Simulation summary

crystal; space group; functional; result
Na₂S₃Zr; C2/m; r2SCAN; unit cell volume (Z = 4) 501.8 Å³
Cl₆LuY; C2; rev-vdW-DF2; "cell volume V 459.2 Å³; number of formula units Z 2"